Calculated properties

formula & symmetry & case & theory & remark & result & measured \\
\hline
cubic CrNi2In & Pm-3m, no. 221 & - & MACE-MPA-0 (machine-learned potential) & - & K0 131 GPa & - \\
Ir2ZnGe & P4/mmm & - & r2SCAN meta-GGA & - & volume-normalised absorption cross-section of a small spherical particle in water over 400–700 nm 13 μm²/μm³; volume-normalised absorption cross-section of a small spherical particle in water over 700–1350 nm 5.7 μm²/μm³ & - \\
PtCu15Au4 & P4/mmm & - & r2SCAN meta-GGA & - & unscreened plasma frequency 6.37 eV; rms Fermi velocity ⟨v_F²⟩^(1/2) 9.32 ×10⁵ m/s; resistivity–mean free path product (ρλ) 11.9 ×10⁻¹⁶ Ω m²; min. plasma freq. 6.09 eV; largest intraband plasma frequency 6.51 eV; resistivity–mean free path product along the best axis 11.4 ×10⁻¹⁶ Ω m² & - \\
Ti2GaSb3 & P-4m2 & - & r2SCAN meta-GGA & - & volumetric mass density 7.24 g cm⁻³; cohesive energy 3.72 eV/atom; DOS at the Fermi level 0.42 per eV per atom & - \\
BaHoFe4O7 & P1 & - & r²SCAN+U & - & m*h (6° off [111]) 2.9 m_0; m*h (11° off [1−11]) 3.4 m_0; m*h (12° off [1−1−1]) 7.1 m_0 & - \\
monoclinic hafnia & P2_1/c, no. 14 & v(O)–Ba(Hf) center & r2SCAN meta-GGA & the host may rearrange around Ba_Hf–v_O(+2); a lower state of Ba_Hf–v_O(+2) may be missing & transition level (2+/0) above Ev 0.16 eV & - \\
monoclinic BaLaNiSbO6 & Cm, no. 8 & at 2 GPa & HSE06 hybrid DFT & - & cell length a 9.786 Å; unit-cell edge length b 5.658 Å; lattice parameter c 5.697 Å; volumetric mass density 7.145 g cm⁻³; average nearest-neighbor distance ⟨dNN⟩ 2.092 Å; min. Sb–1NN distance 1.963 Å & - \\
ZnO (zinc(II) oxide) & - & Na(Zn)–In(Zn) center & HSE06 hybrid DFT & a level of Na_Zn may be missing & binding energy Eb (energy cost of separating the pair) for In(Zn)^+ + Na(Zn)^- → (In(Zn)–Na(Zn))^0 0.50 eV & - \\
tetragonal PrNi2Bi2 & P4/nmm, no. 129 & - & r2SCAN meta-GGA & - & Ni–Bi nearest-neighbor distance 2.55 Å; Pr–Ni nearest-neighbor distance 3.30 Å & - \\
Sr4Pt2Cu6PbAs7 & Cm & middle pair & r²SCAN+rVV10 & - & DOS near EF (about ±0.4 eV) 0.347 states/eV per atom & - \\
La2PdSi3 & Pmm2 & - & r2SCAN meta-GGA & - & cell length a 4.212 Å; unit-cell edge length b 4.353 Å; lattice parameter c 7.212 Å; volumetric mass density 5.883 g cm⁻³; average nearest-neighbor distance ⟨dNN⟩ 2.674 Å; min. Pd–1NN distance 2.403 Å & - \\
MgCd4S5 & I-4 & holes & HSE06 + spin-orbit coupling & - & S at carrier concentration 1e+18 cm⁻³ and T = 300 K 598 uV/K; S at carrier concentration 1e+19 cm⁻³ and T = 300 K 401 uV/K; S at carrier concentration 1e+20 cm⁻³ and T = 300 K 217 uV/K; S at carrier concentration 1e+21 cm⁻³ and T = 300 K 78 uV/K & - \\
tetragonal Ti2Ni9Al & P4/mmm, no. 123 & - & r2SCAN meta-GGA & - & volume-normalised absorption cross-section of a small spherical particle in water over 400–700 nm 9.4 μm²/μm³; volume-normalised absorption cross-section of a small spherical particle in water over 700–1350 nm 2.0 μm²/μm³ & - \\
hexagonal SnS2 (tin(IV) sulfide) & P-6m2, no. 187 & on the lattice of MoS2 & r²SCAN+D3(BJ) & - & reflectance R at λ = 589 nm 18.35 %; refractive index at 589 nm 2.486; Im(ñ) at 589 nm 0.164; refractive index at 193 nm 3.071; Im(ñ) at 193 nm 2.336 & unstrained SnS2 (P-3m1): refractive index = 2.85 (in the basal plane) \\
monoclinic CuAlTeSe & Cc, no. 9 & - & r2SCAN meta-GGA & - & root-mean-square displacement of Cu along one axis at 0 K 0.053 Å; root-mean-square displacement of Al along one axis at 0 K 0.053 Å; root-mean-square displacement of Te along one axis at 0 K 0.038 Å; root-mean-square displacement of Se along one axis at 0 K 0.043 Å & - \\
SnGeS2Se2 & Cm & +1% biaxial strain in the (100) plane & HSE06+D3 & - & calculated band-gap energy 1.25 eV & - \\
Cd2SnSiP4 & I-4 & -1.2% biaxial strain in the (110) plane & DFT (PBEsol) & - & total energy per atom referenced to zero strain 2.783 meV per atom; avg. in-plane stress (+ = tension) -1.628 GPa & - \\
tetragonal Hf4PdGa & I422, no. 97 & - & r2SCAN meta-GGA & - & heat of formation -0.44 eV/atom & - \\
tetragonal Ba2LuO4 & I4/mmm, no. 139 & - & r2SCAN meta-GGA & - & logarithmic volume derivative of the magnetic moment 0.21; inverse volume compressibility 95.8 GPa & - \\
hexagonal PdSn & P6_3/mmc, no. 194 & - & r2SCAN meta-GGA & - & ρλ along the worst axis 13.7 ×10⁻¹⁶ Ω m² & - \\
BaTi2O5 & Pnma & O vacancy, site 4c at 0.27 0.25 0.72 & DD-RSH-CAM & further charges may be stable & double donor level (2+/+) above Ev 4.29 eV; donor level (+/0) above Ev 6.01 eV; donor level (+/0) below Ec 0.01 eV & - \\
amorphous Ge0.24Sb0.08Te0.18S0.5 & - & - & r²SCAN with HSE06's shift & a learned potential made the glass & refractive index at 1550 nm 2.608 & - \\
D022 niobium trialuminide & - & -2.4% biaxial strain in the (110) plane & HSE06 hybrid DFT & - & lowest optical phonon frequency at Γ (imaginary shown as negative) 190.2 cm^-1 & - \\
amorphous B0.7Si0.16Al0.14O1.58 & - & - & r²SCAN+rVV10 & a learned potential made the glass; the cells have voids & specific heat capacity in the harmonic approximation at 100 K 0.324 J g⁻¹ K⁻¹; specific heat capacity in the harmonic approximation at 150 K 0.477 J g⁻¹ K⁻¹; specific heat capacity in the harmonic approximation at 200 K 0.614 J g⁻¹ K⁻¹; specific heat capacity in the harmonic approximation at 250 K 0.736 J g⁻¹ K⁻¹; specific heat capacity in the harmonic approximation at 300 K 0.843 J g⁻¹ K⁻¹; specific heat capacity in the harmonic approximation at 400 K 1.01 J g⁻¹ K⁻¹ & - \\